Calculated properties

HSE06 (on a learned potential's structures, which DFT didn't relax again where its forces were small, with any size correction from that potential's own relaxations, and in HSE06's lattice) gives olivine-type Ca2GeO4 (ion: Cu, by: interstitial, directions: 1) a migration barrier for interstitial Cu along the easiest path, by HSE06 of 0.306 eV.